[r²SCAN] CoRhIr (P3m1): nearest-neighbour bond length d(Co–Ir) = 2.58 Å, nearest-neighbour bond length d(Co–Rh) = 2.58 Å
[r²SCAN] Pd₈In₂Ge (No. 71): nearest-neighbour bond length d(Pd–Ge) = 2.41 Å, nearest-neighbour bond length d(Pd–In) = 2.73 Å, distance between nearest palladium atoms = 2.77 Å
[r²SCAN] Cr2Zn9Ga3 (P-3m1): nearest-neighbour bond length d(Cr–Ga) = 2.57 Å, distance between nearest zinc atoms = 2.58 Å
[r2SCAN+rVV10] Cm₂Cu₂I (No. 187): distance between nearest copper atoms = 2.39 Å, nearest-neighbour distance d(Cm–Cu) = 2.95 Å, nearest-neighbour distance d(Cm–I) = 3.43 Å
[r²SCAN] TiTaB (No. 63): distance between nearest boron atoms = 1.81 Å, nearest-neighbour bond length d(Ti–B) = 2.38 Å, nearest-neighbour bond length d(Ta–B) = 2.56 Å
[r²SCAN] Sr8ZnGa2 (C2/m): nearest-neighbour bond length d(Sr–Ga) = 3.22 Å, nearest-neighbour bond length d(Sr–Zn) = 3.42 Å
[r²SCAN] La₆MgGe₂S₁₄ (No. 143): nearest-neighbour bond length d(Ge–S) = 2.18 Å, nearest-neighbour bond length d(Mg–S) = 2.63 Å, nearest-neighbour bond length d(La–S) = 2.88 Å
[r²SCAN] Hf₂TiCu (No. 123): nearest-neighbour bond length d(Hf–Cu) = 2.82 Å, nearest-neighbour bond length d(Hf–Ti) = 2.99 Å
[r²SCAN] Sr₂Pt₄AgSi₃ (No. 115): nearest-neighbour bond length d(Pt–Si) = 2.35 Å, nearest-neighbour bond length d(Pt–Ag) = 2.64 Å, nearest-neighbour bond length d(Sr–Pt) = 3.25 Å
[r²SCAN] Co₂RuAlC (No. 123): nearest-neighbour bond length d(Co–C) = 1.87 Å, nearest-neighbour bond length d(Ru–C) = 1.99 Å, nearest-neighbour bond length d(Ru–Al) = 2.64 Å
[r2SCAN+U] CsCeF₄ (No. 62): nearest-neighbour bond length d(Ce–F) = 2.31 Å, nearest-neighbour bond length d(Cs–F) = 2.86 Å
[r²SCAN] K₂LiRhH₆ (No. 164): nearest-neighbour bond length d(Rh–H) = 1.67 Å, nearest-neighbour bond length d(Li–H) = 2.00 Å, nearest-neighbour bond length d(K–H) = 2.82 Å